Calculated properties

Calculations on the (010) surface of Gd4GeO8 (Pnma) (ending in half a plane of O over half a plane of Gd, half a plane of Gd, half a plane of O and O, from the bulk band edges) with HSE06 yield a surface ionization potential of 5.5 eV.

With r²SCAN, we obtain for CaSn(AsO4)2 (C2/m) a bulk modulus B0 of 65 GPa.

Calculations on tetragonal Hf₂VPt₉ (P4/mmm, No. 123) with r²SCAN+SOC yield a spin magnetization μ₀M of 0.10 T.

With PBEsol, we obtain for a (001) film of YScSb₂ (~8 Å thick ({110} of the parent cubic lattice)) a lattice parameter a of 4.213 Å, a unit-cell edge length b of 5.984 Å, a mean nearest-neighbour distance of 2.920 Å and a vertical distance between the top and bottom atoms of 6.558 Å.

With HSE06, we obtain for tetragonal Al₂PSb (I4̄2d, No. 122) (uniaxially strained by -2.4% along [100]) an average volume per atom of 24 Å³/atom.

With PBEsol, we obtain for Cs2NaMnH6 (P-3m1) (+3% biaxial strain in the (0001) plane) a net spin moment of 0.2 μ_B/atom.

Calculations on Cs4Ta3Ni3As6 (C222) with r²SCAN+rVV10 (remark: the magnetic order is undecided) yield a maximum magnetic moment on an individual atom of 0.17 Bohr magnetons, a volume magnetization μ0M of 0.00 T, a spin polarization ratio at the Fermi energy (absolute value) of 12 % and a magnetic energy difference ΔE = E_other − EFM (lowest-energy other order) of -2 meV per magnetic atom.

With r²SCAN+rVV10 with HSE06 band edges, we obtain for a SbI₃/BiOBr heterobilayer an Ec(SbI₃) - Ec(BiOBr) of 0.820 eV.